Calculations on Cu2 Mg1 Si2 Sr1 (P3̄m1) with r2SCAN yield a density of 4.477 g/cm³, a mean distance to the nearest neighbour of 2.599 Å, a lattice constant a of 4.159 Å, a lattice constant c of 7.308 Å and a mean distance from the Cu site to its 7 nearest neighbours of 2.575 Å.

With r2SCAN, we obtain for In1 La3 Pd8 (R3m) a density of 9.77 g/cm³.

With r2SCAN, we obtain for Zr3TlS (Cmcm) a density of 7.97 g/cm³, an energy above competing phases of 9 meV/atom, a cohesive energy of 5.27 eV/atom and a states at Fermi level of 0.66 per eV per atom.

Calculations on La2NiInC (P4/mmm) with r2SCAN yield a density of 6.810 g/cm³, a mean distance to the nearest neighbour of 2.508 Å, a lattice constant a of 5.561 Å, a lattice constant c of 3.653 Å and a mean distance from the In site to its 22 nearest neighbours of 3.833 Å.

Calculations on Ag1 Cu1 O4 P1 (C2/m) with r2SCAN+rVV10 yield a density of 5.27 g/cm³ and a cohesive energy of 4.69 eV/atom.

With r2SCAN, we obtain for Al3 O6 Sc1 (Ia3̄) a density of 3.86 g/cm³, an energy above competing phases of 117 meV/atom and a cohesive energy of 6.51 eV/atom.

Calculations on O8 Ta3 Zn2 (C2/m) with r2SCAN yield a density of 8.491 g/cm³, a mean distance to the nearest neighbour of 1.987 Å, a lattice constant a of 10.34 Å, a lattice constant b of 5.870 Å, a lattice constant c of 5.298 Å and a β of the conventional cell of 102.8 °.

With r2SCAN, we obtain for Ge3 Zr2 (Imma) a density of 7.19 g/cm³, an energy above competing phases of 10 meV/atom, a cohesive energy of 5.32 eV/atom and a states at Fermi level of 0.28 per eV per atom.

Calculations on strontium selenogallate (Fddd) with r2SCAN yield a density of 4.74 g/cm³, an energy above competing phases of -60 meV/atom and a cohesive energy of 3.75 eV/atom.

Calculations on Ca3 Mg1 N1 (Pm3̄m) with r2SCAN yield a density of 2.107 g/cm³, a mean distance to the nearest neighbour of 2.707 Å, a lattice constant a of 4.999 Å and a mean distance from the Ca site to its 2 nearest neighbours of 2.500 Å.

With r2SCAN, we obtain for Mo1 Nb1 Ta4 (Amm2) a density of 14.35 g/cm³, a mean distance to the nearest neighbour of 2.783 Å, a lattice constant a of 4.667 Å, a lattice constant b of 3.269 Å, a lattice constant c of 13.84 Å and a mean distance from Nb to its 8 nearest neighbours of 2.831 Å.

Calculations on CuAlS2 (P63/mmc) with r2SCAN yield a density of 3.470 g/cm³, a mean distance to the nearest neighbour of 2.202 Å, a lattice constant a of 3.538 Å, a lattice constant c of 13.66 Å and a mean distance from the S site to its 4 nearest neighbours of 2.342 Å. In the lab, CuAlS2 (I-42d) shows a density of 3.45 g/cm³.